{"formula": "AuAgNi2In", "sg": "R3m", "xc": "OFR2", "cell volume V (hexagonal axes) [Å³]": 230.3, "number of formula units Z": 3, "volume per atom [Å³]": 15.36}